crystal & symmetry & method & remark & result \\
\hline
CaEuAsCl & R3m & r²SCAN+rVV10 & - & unit cell volume (hexagonal axes, 12 atoms) 324.6 Å³ \\
RaSr$_2$In$_6$O$_{12}$ & P$\bar{6}$ & r2SCAN meta-GGA & - & conventional cell volume (21 atoms) 289.6 Å³ \\
Y$_3$BiTe$_2$ & C2/m & r2SCAN meta-GGA & - & volume of the conventional unit cell (Z = 4) 721.9 Å³ \\
orthorhombic germanium monoselenide & - & rev-vdW-DF2 & - & unit-cell volume (Z = 4) 188.7 Å³ \\
Cd$_2$PbSiSb$_4$ & I$\bar{4}$2m & GGA-PBEsol & - & cell volume (16 atoms) 524.2 Å³; volume per atom 32.76 Å³ \\
Os3B4 & P63/mmc & r2SCAN meta-GGA & - & unit-cell volume 136.6 Å³; number of atoms in the cell 14; volume per atom 9.760 Å³ \\
CsLiCu$_2$Br$_4$ & I222 & HSE06 hybrid DFT & - & volume of the unit cell 544.9 Å³; number of formula units Z 2 \\
Mg$_3$SbP & Ibca & r²SCAN+rVV10 & - & volume of the conventional unit cell 2016 Å³; number of atoms in the cell 80 \\
SrTiO3 & R3m & WC & doubtful & volume of the conventional unit cell (hexagonal axes, Z = 3) 177.8 Å³ \\
Fe$_3$Co$_3$Ni & I4mm & GGA-PBEsol & - & unit cell volume 150.4 Å³; number of atoms in the cell 14 \\
TiV$_2$Co$_9$ & P4/mmm & r2SCAN meta-GGA & - & unit cell volume 133.0 Å³; number of formula units Z 1; volume per atom 11.08 Å³ \\
Nb2Mn3Rh & P63/mmc & PET-OMat-S (machine-learned potential) & - & unit-cell volume 164.8 Å³; number of atoms in the cell 12; volume per atom 13.73 Å³ \\